Formula; Functional; Remark; Cahill-Pohl minimum thermal conductivity at room temperature [W m-1 K-1]; Cahill-Pohl lower limit to the thermal conductivity at high T [W m-1 K-1]; Longitudinal speed of sound [km/s]; Transverse sound velocity [km/s]
amorphous C₆₀B₁₈N₁₇H₅ (mass density 2.467 g cm⁻³); r²SCAN+rVV10; a learned potential made the glass; 1.9; 3.7; 12.1; 7.10
amorphous As₃₀Ge₁₁Te₄₃S₁₆; r²SCAN+rVV10; "a learned potential made the glass; its conductivities tend to be high"; 0.26; 0.27; 2.29; 1.23
amorphous 48.1Al₂O₃–28.1TiO₂–23.7SrO (mol%); r²SCAN+rVV10; a learned potential made the glass; 1.2; 1.5; 6.70; 3.60
amorphous Ge₁₀As₅Te₈₅; r²SCAN+rVV10; "a learned potential made the glass; its conductivities tend to be high"; 0.22; 0.22; 2.10; 1.12
amorphous La50Zr50 oxynitride with 30% N; r²SCAN+rVV10; a learned potential made the glass; 0.81; 0.89; 4.95; 2.54
amorphous Ge50Sn15S35; r²SCAN+rVV10; "a learned potential made the glass; its conductivities tend to be high"; 0.51; 0.53; 3.74; 2.07
amorphous Al₀.₆₅Ca₀.₁₉B₀.₁₆O₁.₃₀₂N₀.₀₆₉; r²SCAN+rVV10; a learned potential made the glass; 1.3; 1.6; 7.12; 3.81
amorphous 47.9TiO₂–22.7Al₂O₃–29.4HfO₂ (mol%); r²SCAN+rVV10; a learned potential made the glass; 1.2; 1.4; 6.14; 3.24
amorphous Ge₃₈Te₆₂; r²SCAN+rVV10; "a learned potential made the glass; its conductivities tend to be high"; 0.26; 0.26; 2.30; 1.26
amorphous 40.1Ta₂O₅–39.4HfO₂–14.6ZrO₂–5.8Nb₂O₅ (mol%); r²SCAN+rVV10; a learned potential made the glass; 0.79; 0.86; 4.18; 2.29
amorphous Ge₄₈Se₃₂S₂₀; r²SCAN+rVV10; "a learned potential made the glass; its conductivities tend to be high"; 0.39; 0.40; 2.94; 1.64
amorphous Sb14Si10Te61Se15; r²SCAN+rVV10; "a learned potential made the glass; its conductivities tend to be high"; 0.23; 0.23; 2.16; 1.13
amorphous Sb₆₀As₅Se₃₅; r²SCAN+rVV10; "a learned potential made the glass; its conductivities tend to be high"; 0.30; 0.30; 2.51; 1.37
amorphous 58.7In₂O₃–33.3HfO₂–7.9SnO₂ (mol%); r²SCAN+rVV10; a learned potential made the glass; 0.86; 0.95; 4.79; 2.39
amorphous Ge₃₂As₂₄Te₄₄; r²SCAN+rVV10; "a learned potential made the glass; its conductivities tend to be high"; 0.30; 0.31; 2.55; 1.41
amorphous La₀.₅Zr₀.₅O₁.₁₆₇N₀.₃₈₉; r²SCAN+rVV10; a learned potential made the glass; 0.81; 0.89; 4.96; 2.50
amorphous 56Ta₂O₅–44Sc₂O₃ (mol%); r²SCAN+rVV10; a learned potential made the glass; 0.93; 1.0; 4.94; 2.59
amorphous As₄₄Ge₂₀Se₃₆; r²SCAN+rVV10; "a learned potential made the glass; its conductivities tend to be high"; 0.31; 0.31; 2.47; 1.34
amorphous Si₀.₇Y₀.₂₄Al₀.₀₆O₀.₇₄N₀.₇₄; r²SCAN+rVV10; a learned potential made the glass; 1.3; 1.6; 7.21; 3.98
amorphous Ge₂₈Si₂₃Se₄₉; r²SCAN+rVV10; "a learned potential made the glass; its conductivities tend to be high"; 0.37; 0.38; 2.90; 1.63
amorphous Ge₂₂Si₁₄Se₅₂Te₁₂; r²SCAN+rVV10; "a learned potential made the glass; its conductivities tend to be high"; 0.27; 0.27; 2.30; 1.24
amorphous B₅₁N₄₁H₈ (mass density 2.849 g cm⁻³); r²SCAN+rVV10; a learned potential made the glass; 1.9; 4.7; 13.5; 8.19
amorphous Hf oxynitride with 31% N; r²SCAN+rVV10; a learned potential made the glass; 0.91; 1.0; 4.78; 2.50